Calculated properties

r²SCAN+rVV10 predicts that CsRbSiTeS2 [C2/m] has a number of 5p electrons per cesium atom in filled states of 6.0, a band center ε_5p − E_VBM of occupied Cs states of -8.25 eV, a number of 4p electrons per rubidium atom in filled states of 6.0, a band center ε_4p − E_VBM of occupied Rb states of -10.79 eV, a number of 3p electrons per silicon atom in filled states of 2.3 and a number of 5s electrons per tellurium atom in filled states of 1.8.
r2SCAN predicts that Pd9Au2Bi [P4/mmm] has a number of 6p electrons per bismuth atom in filled states of 2.9 and a mean energy of the filled bismuth 6p states measured from the Fermi level of -4.60 eV.
r2SCAN gives Y2HfPt2 [P4/mbm] a number of 4d electrons per yttrium atom in filled states of 2.0, a mean energy of the filled yttrium 4d states measured from the Fermi level of -2.28 eV, a number of 5d electrons per hafnium atom in filled states of 2.9, a mean energy of the filled hafnium 5d states measured from the Fermi level of -2.35 eV, a number of 5d electrons per platinum atom in filled states of 8.9 and a mean energy of the filled platinum 5d states measured from the Fermi level of -3.86 eV.
r2SCAN predicts that BiMgTeO6 [P-31c] has a number of 5p electrons per tellurium atom in filled states of 1.2, a mean energy of the filled tellurium 5p states measured from the Fermi level of -5.84 eV, a number of 2p electrons per oxygen atom in filled states of 5.1 and a mean energy of the filled oxygen 2p states measured from the Fermi level of -3.04 eV.